Computed values

LaY3O4Br2I2 in I4mm
functional: HSE06+D3(BJ)
hole eff. mass (directional harmonic avg.): 0.789 m₀
Voigt–Reuss–Hill shear modulus: 30.79 GPa
E_VRH: 74.71 GPa
highest Γ-point phonon frequency of the simulation cell: 603.5 cm^-1
enthalpy of mixing ΔH_mix from the P4mm end members Y₂O₂BrI and La₂O₂BrI: 5.795 meV/atom
ν_VRH: 0.213

CaCu₂Ga₅ in No. 71
functional: r2SCAN
Cu quadrupolar coupling magnitude: 7.26 MHz
highest-frequency Cu NQR line: 3.78 MHz